Simulation summary

Formula; Functional; Hole barrier from the first layer into the second [eV]; Calculated first layer's gap [eV]; Calculated second layer's gap [eV]
Al₀.₈₇₅Ga₀.₁₂₅As₀.₇₅Sb₀.₂₅/Al₀.₆₂₅Ga₀.₃₇₅P₀.₅Sb₀.₅ heterostructure, strained to InP (001); HSE06 + SOC; -0.154; 1.506; 1.331
AlAs/In0.5625Al0.4375P on AlP0.6875Sb0.3125(001); HSE06 + SOC; 0.161; 1.966; 2.191